DFT results

[GGA-PBEsol] tetragonal Sc2LaSi3 (P4/mmm, No. 123): unit-cell volume = 115.9 Å³, number of atoms in the cell = 6
[GGA-PBEsol] trigonal MoSrF6 (P312, No. 149): volume of the conventional unit cell = 135.4 Å³, number of formula units Z = 1
[SevenNet-l3i5 (machine-learned potential)] trigonal CdMgSSe (P3m1, No. 156): cell volume = 105.9 Å³, number of formula units Z = 1, volume per atom = 26.48 Å³
[RPBE] γ-Si3N4: cell volume V (56 atoms) = 479.9 Å³
[PBE0+SOC] orthorhombic Al5Mn (Amm2, No. 38): volume of the unit cell = 167.4 Å³, number of atoms in the cell = 12, volume per atom = 13.95 Å³
[GGA-PBEsol] VAuGa2 (P4/mmm): unit cell volume = 59.79 Å³, number of atoms in the cell = 4, volume per atom = 14.95 Å³
[PET-MAD-S 1.6 (machine-learned potential)] WTiO4 (P21/c): conventional cell volume (Z = 2) = 130.4 Å³
[optB88-vdW] tetragonal ZnCa4 (I4/m, No. 87): unit cell volume = 345.3 Å³, number of atoms in the cell = 10, volume per atom = 34.53 Å³
[GGA-PBEsol] Ta2NiS5 (Cmcm): cell volume V (32 atoms) = 628.5 Å³, volume per atom = 19.64 Å³
[r²SCAN] hexagonal V4KC2O3 (P63/mmc, No. 194): unit cell volume = 201.2 Å³, number of formula units Z = 2
[GGA-PBEsol] orthorhombic PdNb2 (Fmmm, No. 69): conventional cell volume (Z = 4) = 196.7 Å³
[DFT-LDA] CaGaH5 (P21): cell volume = 135.9 Å³, number of atoms in the cell = 14
[PBEsol+D3(BJ)] tetragonal Al4GaAs5 (I-4m2, No. 119): conventional cell volume = 453.8 Å³, number of formula units Z = 2
[r²SCAN] orthorhombic LaAsS (Pnma, No. 62): cell volume = 583.2 Å³, number of formula units Z = 8
[DFT-LDA] cubic SiF4 (I-43m, No. 217): unit cell volume (Z = 2) = 119.6 Å³
[PET-OMat-S (machine-learned potential)] orthorhombic Al2NiCo (Pmma, No. 51): unit cell volume = 94.67 Å³, number of atoms in the cell = 8